* RhSF in P3m1, H in an interstitial position (H_i): r2SCAN+rVV10 with HSE06 band edges N_unpaired (q = +1) 0.00, N_unpaired (q = 0) 1, N_unpaired (q = -1) 0.00
* zincblende silicon carbide, substitutional W on the Si site (WSi): r2SCAN with HSE06 band edges N_unpaired (q = +2) 0.00, N_unpaired (q = +1) 1, N_unpaired (q = 0) 2
* ScInO3 in R-3, Sc vacancy: r2SCAN with HSE06 band edges (remark: further charges may be stable) N_unpaired (q = +3) 0.00, N_unpaired (q = +2) 1, N_unpaired (q = +1) 0.00, N_unpaired (q = -2) 1, N_unpaired (q = -3) 0.00
* Ge3N4 (germanium nitride) in P31c, substitutional Ga on the Ge site (GaGe), site 6c at 0.09 0.83 0.3: r2SCAN with HSE06 band edges (remark: further charges may be stable) N_unpaired (q = 0) 1, N_unpaired (q = -1) 0.00
* Mg2SnSiP4 in I-4, Al on Mg's site, site 2a at 0 0 0: r2SCAN with HSE06 band edges (remark: further charges may be stable) N_unpaired (q = +1) 0.00, N_unpaired (q = 0) 1
* orthorhombic calcium silicon nitride, native N interstitial (N_i): r2SCAN with HSE06 band edges (remark: further charges may be stable) N_unpaired (q = +3) 0.00, N_unpaired (q = +1) 2, N_unpaired (q = 0) 1, N_unpaired (q = -1) 0.00, N_unpaired (q = -3) 0.00
* Na2CuH3 in Cmce, substitutional Co on the Cu site (CoCu): r2SCAN with HSE06 band edges N_unpaired (q = +2) 0.00, N_unpaired (q = +1) 1, N_unpaired (q = 0) 2, N_unpaired (q = -1) 1
* Na2Ba2UO2S4 in P-1, substitutional N on the O site (NO): r2SCAN with HSE06 band edges (remark: further charges may be stable) N_unpaired (q = 0) 1, N_unpaired (q = -1) 0.00
* scheelite-type potassium periodate, O monovacancy (VO): r2SCAN with HSE06 band edges (remark: further charges may be stable) N_unpaired (q = +1) 1, N_unpaired (q = 0) 0.00
* Zn3BeO4 in Pmn21, N on O's site, site 4b at 0.22 0.68 0.6: r2SCAN with HSE06 band edges N_unpaired (q = +2) 1, N_unpaired (q = +1) 2, N_unpaired (q = 0) 1, N_unpaired (q = -1) 0.00
* α-quartz silica in P3_221, substitutional Cr on the Si site (CrSi): r2SCAN with HSE06 band edges N_unpaired (q = +2) 0.00, N_unpaired (q = +1) 1, N_unpaired (q = 0) 2, N_unpaired (q = -1) 3, N_unpaired (q = -2) 4
* ordered CdTe0.25Se0.75 in P-43m, Cd monovacancy (VCd): r2SCAN+rVV10 with HSE06 band edges (remark: further charges may be stable) N_unpaired (q = +2) 0.00, N_unpaired (q = 0) 0.00, N_unpaired (q = -1) 1, N_unpaired (q = -2) 0.00
* rocksalt barium selenide, substitutional N on the Se site (NSe): r2SCAN+rVV10 with HSE06 band edges N_unpaired (q = +2) 1, N_unpaired (q = +1) 0.00, N_unpaired (q = 0) 1, N_unpaired (q = -1) 0.00
* InAsSe3 in Cmc2_1, substitutional Ce on the In site (CeIn): r2SCAN+rVV10 with HSE06 band edges (remark: further charges may be stable) N_unpaired (q = +1) 0.00, N_unpaired (q = 0) 1
* Rb2In2(Te4O10)(TeO3)2 in P-1, substitutional N on the O site (NO), site 2i at 0.23 0.57 0.73: r2SCAN with HSE06 band edges N_unpaired (q = +3) 2, N_unpaired (q = +2) 1, N_unpaired (q = +1) 0.00, N_unpaired (q = 0) 1, N_unpaired (q = -1) 0.00
* Sr3As4 in Fdd2, Ge on As's site, site 16b at 0.09 0.5 0.0: r2SCAN+rVV10 with HSE06 band edges N_unpaired (q = +1) 0.00, N_unpaired (q = 0) 1, N_unpaired (q = -1) 0.00
* half-Heusler LiAlGe, Ge monovacancy (VGe): r2SCAN with HSE06 band edges (remark: further charges may be stable) N_unpaired (q = +1) 1
* ScOCl in Pmmn, N on O's site: r2SCAN+rVV10 with HSE06 band edges N_unpaired (q = +3) 0.00, N_unpaired (q = +2) 1, N_unpaired (q = 0) 1, N_unpaired (q = -1) 0.00
* PdSeO3 (palladium selenite) in C2/m, substitutional N on the O site (NO), site 4i at 0.11 0 0.87: r2SCAN+rVV10 with HSE06 band edges N_unpaired (q = 0) 1, N_unpaired (q = -1) 0.00
* YVO4 (yttrium orthovanadate) in Cmcm, vanadium-on-Y antisite defect: r2SCAN with HSE06 band edges N_unpaired (q = +2) 0.00, N_unpaired (q = +1) 1, N_unpaired (q = 0) 2, N_unpaired (q = -1) 3
* ordered ZnTe0.2Se0.8 in I-4m2, native Se interstitial (Se_i): r2SCAN with HSE06 band edges N_unpaired (q = +1) 1, N_unpaired (q = 0) 0.00
* MgSn2O5 in Cmcm, Cl on O's site, site 8f at 0 0.05 0.12: r2SCAN with HSE06 band edges (remark: further charges may be stable) N_unpaired (q = +1) 0.00, N_unpaired (q = 0) 1
* Ca3HfZr2N6 in C2/m, Zr vacancy: r2SCAN with HSE06 band edges (remark: further charges may be stable) N_unpaired (q = +2) 0.00, N_unpaired (q = -3) 1, N_unpaired (q = -4) 0.00
* AgP15 in P-1, Ag monovacancy (VAg): r2SCAN+rVV10 with HSE06 band edges N_unpaired (q = 0) 1, N_unpaired (q = -1) 0.00
* IrV3O9 in C2/c, Mo on V's site, site 4e at 0 0.47 0.25: r2SCAN with HSE06 band edges (remark: further charges may be stable) N_unpaired (q = +1) 0.00, N_unpaired (q = 0) 1
* Ag2Ta4O11 in R-3c, Ta monovacancy (VTa), site 6b at 0 0 0: r2SCAN with HSE06 band edges N_unpaired (q = +3) 0.00, N_unpaired (q = +2) 1, N_unpaired (q = -1) 4, N_unpaired (q = -2) 3, N_unpaired (q = -4) 1, N_unpaired (q = -5) 0.00
* monoclinic calcium gallate, substitutional Cr on the Ga site (CrGa), site 4e at 0.24 0.06 0.37: r2SCAN with HSE06 band edges N_unpaired (q = +3) 0.00, N_unpaired (q = +2) 1, N_unpaired (q = +1) 2, N_unpaired (q = 0) 3, N_unpaired (q = -1) 4
* Y2Hf2O5Se2 in I4/mmm, substitutional Mg on the Y site (MgY): r2SCAN with HSE06 band edges (remark: further charges may be stable) N_unpaired (q = 0) 1, N_unpaired (q = -1) 0.00
* SrMgB2O5 in P2_1/c, O monovacancy (VO), site 4e at 0.15 0.62 0.87: r2SCAN with HSE06 band edges N_unpaired (q = +2) 0.00, N_unpaired (q = 0) 0.00, N_unpaired (q = -1) 1, N_unpaired (q = -2) 0.00
* ullmannite-type IrSbSe, substitutional N on the Se site (NSe): r2SCAN with HSE06 band edges N_unpaired (q = +3) 0.00, N_unpaired (q = +1) 0.00, N_unpaired (q = 0) 1, N_unpaired (q = -1) 0.00
* CaH2P2O7 (calcium acid pyrophosphate) in C2/c, H monovacancy (VH): r2SCAN with HSE06 band edges (remark: further charges may be stable) N_unpaired (q = 0) 1, N_unpaired (q = -1) 0.00
* NaCaSiO3(OH) in P21, Na on Ca's site: r2SCAN with HSE06 band edges (remark: further charges may be stable) N_unpaired (q = 0) 1, N_unpaired (q = -1) 0.00